rhombohedral Ba₄O₃ in R-3m / DFT-r2SCAN / lowest plasma energy ħω_p over all polarisations: 1.70 eV / E_p,mid/E_p,max of the three principal plasma energies: 1 / solar absorptivity of a planar surface: 64 % / negative of the ratio of the real to the imaginary part of the permittivity at 1550 nm: 1.05 / reflectance (1550 nm): 72 % / reflectance contrast between polarisations at 1550 nm: 5 points